Simulation summary

| Formula | Symmetry | System | Method | Remark | Result |
|---|---|---|---|---|---|
| Cs2KSr2Cl7 | I4/mmm | - | r2SCAN+rVV10 | - | energy above the convex hull 84 meV/atom; cohesion energy 3.85 eV per atom; mass per unit volume 2.75 g cm⁻³ |
| tetragonal Ti₂Co₂Pt | P4/mbm, tetragonal | - | r²SCAN | - | net spin moment 0.0 μ_B/atom |
| monoclinic Ba₂Ga₂Al | C2/m, monoclinic | - | r²SCAN | - | average interband dielectric loss factor ε″ over the 800–2500 nm band 26 |
| orthorhombic SrPb₂Se₃ | Immm, orthorhombic | - | r2SCAN+rVV10 | - | effective hole mass parallel to b 0.18 mₑ; effective mass of holes in the a direction 0.40 mₑ; c-axis hole mass mh,c 0.51 mₑ |
| orthorhombic La₃Pt₅Al₆ | Pmmn, orthorhombic | - | r²SCAN | - | occupation n_3p per Al atom 2.1; EF-referenced center of mass of the occupied Al 3p partial DOS -3.39 eV |
| tetragonal Ba₁₀Bi₄O₃ | I4/mmm, tetragonal | - | r2SCAN+rVV10 | - | upper limit of the phonon spectrum 311 cm-1; mean phonon frequency 100 cm-1; Debye temperature from the first moment of the phonon density of states 192 K; largest gap in the vibrational density of states (VDOS) 17 cm-1; zero-point energy (ZPE) 18.6 meV/atom; heat capacity per unit mass at constant volume and 298 K 0.183 J/(g K) |
| red zinc diphosphide | - | oxygen on the phosphorus site, 8b site (0.01, 0.02, 0.37), under growth conditions most favorable to the defect | r2SCAN with HSE06 band edges | - | defect formation energy at the valence band maximum (q = +1) 1.45 eV; defect formation energy at the valence band maximum (q = 0) 2.44 eV; defect formation energy at the valence band maximum (q = -1) 3.76 eV |
| β-gallium sesquioxide | C2/m, monoclinic | complex formed by beryllium on the gallium site and an oxygen vacancy defect | PBE0 | - | transition level (1+/1-) above Ev 3.95 eV |
| tetragonal C₆H₄MoN₆O₈Zn₂ | I-42m, tetragonal | - | r2SCAN+rVV10 | - | formation energy per atom -0.5 eV per atom |
| hexagonal Ag₂BrI | P6₃mc, hexagonal | 2D slab, 1-layer | r2SCAN+D3(BJ) | - | cleavage energy Ecl 0.2 J/m2 |
| rhombohedral ZnSn(SO₄)₂ | R-3, rhombohedral | - | r²SCAN | - | bulk modulus K 71 GPa |
| monoclinic CaMo₃(BO₃)₄ | C2, monoclinic | - | r2SCAN+U | - | Vzz at the Ca nucleus -2.65 ×10²¹ V/m²; EFG asymmetry parameter η at the Ca site 0.78; magnitude of CQ(Ca) 2.61 MHz; highest pure quadrupole resonance frequency of calcium 0.524 MHz |
| trigonal Al₂Sn₃N₄ | P-3m1, trigonal | - | r2SCAN+rVV10 | the magnetic order is undecided | largest site-resolved magnetic moment 0.06 Bohr magnetons; saturation magnetic polarisation Js 0.01 T; modulus of the electron spin polarization P(EF) 50 % |
| triclinic Ba₃Sb₂O₆ | P-1, triclinic | - | r²SCAN | - | closest Sb–O contact distance 1.93 Å; closest Ba–O contact distance 2.56 Å |
| tetragonal Ni₂CuAl | P4/mmm, tetragonal | - | r²SCAN | - | G-modulus 91.0 GPa; Young's modulus (Y) 235 GPa; Poisson's ratio 0.29; mass per unit volume 7.71 g cm⁻³; bulk modulus B 189 GPa; universal anisotropic index 1.6 |
| trigonal Ag₄CuIn | P3m1, trigonal | - | MS0 | - | near-Fermi-level density of states (DOS, window half-width ≈ 0.4 eV) 0.276 states/eV per atom |